1. KAlSe2 (I4/mcm, No. 140), -2.4% biaxial strain in the (001) plane: GGA-PBEsol (remark: doubtful) mean electron effective mass 0.22 electron masses
2. Li2(NH3BH3)(BH4)2 (Pnma): r2SCAN meta-GGA mean electron effective mass 1.60 electron masses
3. barium indate (P4/mmm, No. 123): GGA-PBEsol (remark: doubtful: the gap is so narrow that the bands may be inverted) mean electron effective mass 0.17 electron masses
4. HgMg2Se2Te (P3m1, No. 156): AK13 mean electron effective mass 0.24 electron masses
5. Rb2NaP (P6_3/mmc, No. 194): sX-LDA mean electron effective mass 0.13 electron masses
6. RbCuCl3 (C2/c): r2SCAN+rVV10 mean electron effective mass 15.00 electron masses
7. C6H10N2O4 (Ibam, No. 72): r2SCAN+rVV10 mean electron effective mass 5.50 electron masses
8. Ca4AsSbO (I4mm, No. 107): AM05 mean electron effective mass 0.23 electron masses
9. Nd2ThO4Te (P4/mmm, No. 123): HSE06 with spin-orbit coupling where it matters, over all directions (remark: without spin-orbit coupling) mean electron effective mass 3.42 electron masses
10. Ruddlesden–Popper Ba3Hf2S7 (I4/mmm, No. 139): r2SCAN+rVV10 mean electron effective mass 0.29 electron masses
11. Bi2ZnS4 (Fd-3m, No. 227): r2SCAN+rVV10 mean electron effective mass 0.17 electron masses
12. CaCdO2 (P4/mmm, No. 123): HSE06 with spin-orbit coupling where it matters, over all directions mean electron effective mass 0.23 electron masses